First-principles data

ZnBeSe2 (I-42d) / r²SCAN (remark: signs depend on the cell's orientation) / electro-optic coefficient r63 -1.20 pm/V / electro-optic coefficient r41 -0.97 pm/V
Ba₂GeTe₂F₂ (No. 115) / r2SCAN and r2SCAN+rVV10 (remark: signs depend on the cell's orientation) / electro-optic coefficient r13 -6.50 pm/V / electro-optic coefficient r51 0.07 pm/V
ZnGa₂Se₃S (No. 1) / r²SCAN (remark: signs depend on the cell's orientation) / electro-optic coefficient r13 -0.29 pm/V / electro-optic coefficient r42 0.28 pm/V / electro-optic coefficient r22 0.27 pm/V / electro-optic coefficient r32 0.26 pm/V / electro-optic coefficient r31 0.18 pm/V / electro-optic coefficient r53 0.15 pm/V
MgGa₂Te₃Se (No. 1) / r2SCAN and r2SCAN+rVV10 (remark: signs depend on the cell's orientation) / electro-optic coefficient r42 0.95 pm/V / electro-optic coefficient r53 0.85 pm/V / electro-optic coefficient r11 0.77 pm/V / electro-optic coefficient r31 0.74 pm/V / electro-optic coefficient r22 0.73 pm/V / electro-optic coefficient r43 0.66 pm/V
CdBeTe₂ (No. 8) / r2SCAN and r2SCAN+rVV10 (remark: signs depend on the cell's orientation) / electro-optic coefficient r11 -2.69 pm/V / electro-optic coefficient r42 2.38 pm/V / electro-optic coefficient r31 1.77 pm/V / electro-optic coefficient r33 -1.67 pm/V / electro-optic coefficient r53 1.53 pm/V / electro-optic coefficient r23 1.35 pm/V
SrAlSi₅O₂N₇ (No. 1) / r²SCAN (remark: signs depend on the cell's orientation) / electro-optic coefficient r51 0.35 pm/V / electro-optic coefficient r13 0.34 pm/V / electro-optic coefficient r21 0.28 pm/V / electro-optic coefficient r41 0.21 pm/V / electro-optic coefficient r53 0.16 pm/V / electro-optic coefficient r43 -0.13 pm/V